Simulation summary

crystal	space group	system	theory	remark	result
tetragonal Sr2Pt4AgSn3	No. 115	-	r2SCAN	-	colour CIELAB (L*) 78; colour CIELAB (a*) 0.00; colour CIELAB (b*) 6; colour CIELAB (C*) 6
orthorhombic TbErSe2Br2	No. 25	-	HSE06	4f levels left out	calculated band gap 3.15 eV
BaCa4Se5	C2/m	-	r2SCAN and r2SCAN+rVV10	-	highest polar longitudinal frequency 254 cm-1
cubic BaSrCoVO6	No. 216	-	WC	-	volume 11.3 Å³ per atom
monoclinic BaPdBr5	No. 15	-	r2SCAN+rVV10	-	wavelength (dip in reflectance) 440 nm; reflectance (dip in reflectance) 11 %
MnPd14Ga	P4/mmm	neutral H interstitial, 32-atom cell	r2SCAN	-	largest shift of a host atom 0.036 Å
monoclinic Pt10InSn	No. 12	-	r2SCAN	-	formation energy -0.24 eV per atom
monoclinic HgCd2Te3	No. 9	-	r2SCAN shifted to the HSE06 gap + spin-orbit coupling	-	calculated onset above band gap 0.00 eV; onset of direct absorption at 10 per μm 1.91 eV; direct absorption at 589 nm 5.6 per μm; efficiency of an ideal solar cell 0.5 μm thick by direct absorption 20.8 %
Zr6AgAl	I4/mmm	-	r2SCAN	-	width of hyperbolic range 0.00 eV; mean interband ε2 from 800 to 2500 nm 39
rosiaite-type manganese(II) antimonate	-	for T = 300 K	r2SCAN+U	-	median free path (heat carriers) 45 nm; median speed (heat carriers) 3.0 km/s; median lifetime (heat carriers) 12 ps
MoCr4Ir	F-43m	-	r2SCAN	-	quadrupole coupling size (Cr) 7.52 MHz; highest NQR line (Cr) 3.76 MHz
monoclinic CoFeSe4	No. 14	-	r2SCAN	-	electrons per atom (filled shells, Co 3d) 7.8; band centre from the Fermi level (filled shells, Co 3d) -1.92 eV; electrons per atom (filled shells, Fe 3d) 6.9; band centre from the Fermi level (filled shells, Fe 3d) -1.74 eV; electrons per atom (filled shells, Se 4p) 4.3; band centre from the Fermi level (filled shells, Se 4p) -4.60 eV
orthorhombic Ca5NbN4F2	No. 38	-	r2SCAN	-	elastic constant (C44) 24.0 GPa; elastic constant (C55) 21.8 GPa; elastic constant (C66) 37.1 GPa
orthorhombic MgZr5Ir6	No. 71	-	r2SCAN	-	field gradient Vzz (Mg) -0.24 ×10²¹ V/m²; quadrupole coupling size (Mg) 1.14 MHz; highest NQR line (Mg) 0.341 MHz
monoclinic AlSiP	No. 8	-	HSE06	-	volume 20.5 Å³ per atom
monoclinic NaMg4	No. 11	-	r2SCAN	-	density 1.60 g/cm³; energy above competing phases 17 meV/atom; cohesive energy 1.57 eV/atom; states at Fermi level 0.39 per eV per atom
monoclinic CsK2CeBr8	No. 10	-	r2SCAN+rVV10	-	electrons per atom (filled shells, Cs 5p) 6.0; band centre from the Fermi level (filled shells, Cs 5p) -7.70 eV; electrons per atom (filled shells, K 3p) 6.0; band centre from the Fermi level (filled shells, K 3p) -13.21 eV; electrons per atom (filled shells, Ce 5d) 2.1
trigonal Y2H2BrI3	No. 156	neutral Ar in an interstitial position (Ar_i), 32 atoms per supercell, pure elements as reference	rev-vdW-DF2	-	formation energy 1.87 eV
amorphous In66Ga34 oxide	-	-	r2SCAN+rVV10	a learned potential made the glass	electronic dielectric constant 4.22; static dielectric constant 16.4
hexagonal CrW3S8	No. 187	W 4f core-level photoemission, reference: tungsten, in space group 229	r2SCAN	-	binding energy from the Fermi level 32.09 eV; binding energy shift 0.69 eV; initial state part of the shift 0.42 eV; screening part of the shift 0.27 eV
monoclinic IrCo4Ni	No. 5	-	TASK	-	magnetic moment 1.51 μB per atom
Hg	P6/mmm	-	r2SCAN	-	strongest Raman line 60 cm-1
orthorhombic SbF3 (Swarts reagent)	No. 62	recoil-free γ-ray resonance absorption by antimony-121	r2SCAN+rVV10	-	isomer shift against InSb (Sb) -7.46 mm/s; quadrupole coupling (Sb) 15.27 mm/s; field gradient Vzz (Sb) -34.8 ×10²¹ V/m²; field gradient's asymmetry (Sb) 0.02
HfZrNb4	F-43m	-	r2SCAN	-	electrons per atom (filled shells, Hf 5d) 2.7; band centre from the Fermi level (filled shells, Hf 5d) -1.10 eV; electrons per atom (filled shells, Zr 4d) 2.9; band centre from the Fermi level (filled shells, Zr 4d) -1.05 eV; electrons per atom (filled shells, Nb 4d) 4.4; band centre from the Fermi level (filled shells, Nb 4d) -1.46 eV
monoclinic Mg2Pt3Zn4	No. 12	-	r2SCAN	-	absorption of a small sphere in water (400 to 700 nm) 20 μm²/μm³; absorption of a small sphere in water (700 to 1350 nm) 5.6 μm²/μm³
R-3 CaSnO3(0001) on Pmc21 AlInN2(010) [wurtzite (10-10)]	-	-	r2SCAN+rVV10 with HSE06 band edges	-	valence offset (film less substrate) -2.45 eV; conduction offset (film less substrate) -0.162 eV
H2SO4	C2/c	at 1.5 GPa	HSE06+D3(BJ)	without LO-TO splitting	highest zone-center phonon 3145 cm⁻¹
Lu3PBi2	P-3m1	-	SevenNet-0 (machine-learned potential)	-	volume 26.6 Å³ per atom
rhombohedral Na4LiPa3Te8	No. 166	-	HSE06	-	calculated gap of one spin 2.03 eV
CoNi2CuAl4	R-3m	neutral Cu vacancy, 32-atom cell, from the pure elements	r2SCAN	-	formation energy 0.16 eV
trigonal Ag2InAlO4	No. 164	-	r2SCAN	-	shear modulus 38.9 GPa; Young's modulus 107 GPa; Poisson ratio 0.38; density 6.82 g/cm³; hydrostatic bulk modulus 139 GPa; universal anisotropy index 7.1
cubic Cs2CdSnBr6	No. 225	-	WC	without LO-TO splitting	highest zone-center phonon 170 cm⁻¹